First-principles data

Compound & Space group & System & Theory & Result \\
\hline
hexagonal PrZn5 & P6/mmm & - & r2SCAN meta-GGA & ⟨q_Bader⟩(Pr) 1.42 e; ⟨q_Bader⟩(Zn) -0.28 e \\
interface between Zr5Si3 and InAlP2(110) & - & - & r2SCAN meta-GGA & interfacial energy γ 0.02 J m⁻² \\
CoV3N4 & P63/mmc & - & r2SCAN meta-GGA & ρ 6.54 g/cm³; E_hull (compound itself excluded from the hull) 40 meV/atom; cohesive energy 5.72 eV per atom; electronic DOS g(E_F) 0.18 per eV per atom \\
orthorhombic ZrPd5Pt2 & Pbam & - & r2SCAN meta-GGA & ⟨q_Bader⟩(Zr) 1.89 e; ⟨q_Bader⟩(Pd) -0.15 e; ⟨q_Bader⟩(Pt) -0.56 e \\
orthorhombic InSb & Cmcm & +1.2% biaxial strain in the (010) plane & r2SCAN+D3(BJ) & density of states within about 0.4 eV of the Fermi energy 0.387 states/eV per atom \\
tetragonal LaBi2Cu2O4Se2 & I4/mmm & - & r2SCAN+rVV10 & bulk modulus 72 GPa \\
fergusonite LuNbO4 & C2/c & O 1s core level, reference: IrO2, in space group 136 & r2SCAN meta-GGA & electron binding energy with the valence band edge E_v taken as zero 527.91 eV; XPS binding energy shift -2.09 eV; initial-state contribution to the binding energy shift -3.52 eV; relaxation contribution to the binding energy shift 1.43 eV \\
monoclinic Na2Bi8Se13 & C2/m & - & r2SCAN+rVV10 & E above hull 18 meV/atom; cohesive energy 3.08 eV per atom; ρ 6.90 g/cm³; formation enthalpy with spin-orbit coupling -0.474 eV per atom \\
BaSrPtCl & P21/m & - & HSE06 hybrid DFT & bulk modulus 32 GPa \\
rhombohedral LaWN3 & R3c & - & r2SCAN meta-GGA & atomic volume 13.0 A^3/atom \\
Co8Pd & I4/mmm & (110) surface, ending in Co2Pd over 3 Co & r2SCAN meta-GGA & WF 4.55 eV \\
HfTaNbC3 & P4mm & - & r2SCAN+rVV10 & atomic volume 11.6 A^3/atom \\